DFT results

When the PtSi(011) (MnP structure)/Ce(111) interface is calculated with r2SCAN+rVV10, the interface distance d_int is 1.92 Å.

When the MgF2(100) (rutile structure)/V(110) interface is calculated with r2SCAN+rVV10, the interface distance d_int is 1.87 Å.

When the BeAl2O4(101) (olivine structure)/Nb(110) interface is calculated with r2SCAN+rVV10, the interface distance d_int is 1.67 Å.